First-principles data

We ran r2SCAN meta-GGA on the gallium chromium selenide GaCrSe$_3$ [Pnma] (remark: without LO-TO splitting) and found that its highest-frequency Γ mode without LO–TO splitting is 293 cm^-1.
When diffusion of interstitial vanadium in rhombohedral lanthanum aluminate [R$\bar{3}$c] (charge state +2, unpaired electrons: 3) is calculated with r2SCAN meta-GGA, the migration barrier along [1 2 $\bar{1}$] is 0.85 eV and the 3D migration energy E$_m$ (upper bound) is 0.93 eV.
When ordered Cu$_3$Mg$_{1.2}$Cd$_{0.8}$SbO$_6$ [P$\bar{1}$] is calculated with r2SCAN+rVV10, the formation energy per atom is -1.5 eV/atom.
We ran r2SCAN meta-GGA on LaYCu2O4 [P-3m1] and found that its second-order elastic constant C$_{11}$ is 168 GPa, its second-order elastic constant C$_{12}$ is 70.9 GPa, its second-order elastic constant C$_{13}$ is 87.3 GPa, its second-order elastic constant C$_{33}$ is 241 GPa, its second-order elastic constant C$_{44}$ is 11.6 GPa and its second-order elastic constant C$_{14}$ is -1.1 GPa.
When holes in Sr$_2$Ca$_2$P$_2$O [I4/mmm] is calculated with HSE06 with spin–orbit coupling, the thermoelectric power at 900 K and a carrier density of 1e+18 cm⁻³ is 710 μV/K, the thermoelectric power at 900 K and a carrier density of 1e+19 cm⁻³ is 512 μV/K, the thermoelectric power at 900 K and a carrier density of 1e+20 cm⁻³ is 316 μV/K and the thermoelectric power at 900 K and a carrier density of 1e+21 cm⁻³ is 133 μV/K.
When the silver fluoride Ag$_3$F$_4$ [I$\bar{4}$2d] is calculated with r2SCAN with spin–orbit coupling, the magnetization due to electron spin is 0.12 T.
We ran r2SCAN meta-GGA on Pt$_5$Zn$_2$Ga intermetallic [Pbam] and found that its interband imaginary permittivity ε″ at 3 eV is 11 and its interband imaginary permittivity ε″ at 5 eV is 7.0.
When cadmium silicon arsenide [P$\bar{4}$m2] is calculated with vdW-DF2, the formation energy per atom is 0.0 eV/atom. In the lab, CdSiAs2 (I-42d) shows a formation enthalpy of -74.5 kJ/mol.
We ran SOGGA11 on the neutral point defect $\mathrm{Vac_{In}}$ in cobalt nickel indium antimonide CoNiInSb [Pmma] (32-atom cell) and found that its near-Fermi-level density of states (DOS, window half-width ≈ 0.4 eV) is 0.783 states/eV per atom, its electron spin polarization in an energy window around E$_F$ is -31.60 %, its total spin magnetic moment of the cell is 6.939 μB and its maximum local spin moment is 1.028 μB.
We ran r2SCAN+rVV10 on the silver cadmium indium sulfide AgCdInS$_3$ [Cm] and found that its Ag-site V$_{zz}$ is 2.56 ×10²¹ V/m², its asymmetry parameter of the electric field gradient at Ag is 0.24, its Cd-site V$_{zz}$ is -3.81 ×10²¹ V/m², its asymmetry parameter of the electric field gradient at Cd is 0.95, its In-site V$_{zz}$ is -6.75 ×10²¹ V/m² and its asymmetry parameter of the electric field gradient at In is 0.26.
We ran r2SCAN+rVV10 on Hg$_3$Te$_3$SO$_{12}$ [P$\bar{1}$] and found that its ΔE$_{hull}$ is 13 meV/atom, its cohesion energy is 3.50 eV/atom, its crystallographic density D$_x$ is 6.83 g/cm³ and its DFT+SOC formation energy is -1.008 eV/atom.
We ran r2SCAN+rVV10 on the sodium titanium vanadium telluride Na$_3$Ti$_2$VTe$_6$ [C2/m] and found that its average volume of sodium atoms by Bader partitioning is 9.9 Å3, its average volume of titanium atoms by Bader partitioning is 11.7 Å3, its average volume of vanadium atoms by Bader partitioning is 12.9 Å3 and its average volume of tellurium atoms by Bader partitioning is 41.6 Å3.
When LaYIr2Al [Imm2] is calculated with r2SCAN meta-GGA, the CIELAB lightness L* is 72, the color coordinate a* is 6, the yellowness (b*) is 0.00 and the C* value in CIELAB color space is 6.
We ran DFT (PBEsol) on GaB4P4Sb [I-4] and found that its cell volume per atom is 14 A^3/atom.
When ScAu$_2$Al$_2$ intermetallic [I4/mmm] is calculated with r2SCAN meta-GGA, the Sc-3d N(E$_F$) per eV per Sc atom is 1.02, the Au-5d N(E$_F$) per eV per Au atom is 0.11 and the Al-3p N(E$_F$) per eV per Al atom is 0.52.
We ran r2SCAN+rVV10 on the cesium rubidium sodium iodide CsRb$_3$Na$_2$I$_6$ [C2/m] and found that its Bader partial charge averaged over Cs sites is 0.78 e, its Bader partial charge averaged over Rb sites is 0.82 e, its Bader partial charge averaged over Na sites is 0.88 e and its Bader partial charge averaged over I sites is -0.84 e.
When the $\mathrm{Y_{Hf}}$-$\mathrm{Nb_{Hf}}$ complex in monoclinic hafnium oxide [P2$_1$/c] is calculated with HSE06 hybrid DFT (remark: shallow levels aren't counted), the highest charge state in which the defect is stable is 1 e and the lowest stable q is -2 e.
When ordered Mg$_{0.2}$Hg$_{0.4}$Cd$_{0.4}$Te [I$\bar{4}$m2] is calculated with HSE06 with spin–orbit coupling, the intrinsic a-axis conductivity normalised by the relaxation time τ at 600 K is 0.0017 ×10¹⁸ per Ω m s, the intrinsic a-axis conductivity normalised by the relaxation time τ at 900 K is 0.038 ×10¹⁸ per Ω m s, the conductivity-to-relaxation-time ratio (undoped, c direction, 600 K) is 0.0014 ×10¹⁸ per Ω m s and the conductivity-to-relaxation-time ratio (undoped, c direction, 900 K) is 0.030 ×10¹⁸ per Ω m s.
When thorium nitride fluoride [R$\bar{3}$m] is calculated with r2SCAN shifted to the HSE06 gap, the RI (long-wavelength limit) is 2.22, the high-frequency dielectric constant ε$_∞$ is 4.91, the RI at 589 nm is 2.29, the optical birefringence (λ → ∞) is 0.088, the Δn at 589 nm is 0.101 and the Abbe value is 23.
We ran r2SCAN meta-GGA on ordered In$_{0.75}$Al$_{1.25}$O$_3$ [Ia$\bar{3}$d] (at 300 K) and found that its third- to second-order force ratio F$_3$/F$_2$ in percent at classical thermal displacements is 13, its Γ$_{4ph}$ as a percentage of Γ$_{total}$ for heat-carrying phonons is 6 and its percentage contribution of tunneling to thermal conductivity is 41.
We ran r2SCAN meta-GGA on YAgSe2 [C2/m] (-1.5% biaxial strain in the (100) plane) and found that its d$_{max}$ from Ag to its first coordination shell is 2.967 Å and its lattice strain Δd/d$_0$ of the (100) planes is 1.172 %.
When B11 TiAg [P4/nmm] is calculated with PBEsol+DMFT, the largest long-lived d-shell local moment in the paramagnetic state is 0.094 μB, the largest instantaneous d-shell magnetic moment is 1.674 μB and the ratio of the quasiparticle effective mass to the band mass is 1.131.
When Mg5ZnS2Se2Te2 [P1] is calculated with DFT (PBEsol), the cell volume per atom is 26 A^3/atom.
When TlAuSnS3 [P21/m] is calculated with r2SCAN+rVV10, the computed smallest valence-to-conduction band separation at the same k-point is 1.23 eV and the computed SOC-corrected band gap is 0.86 eV.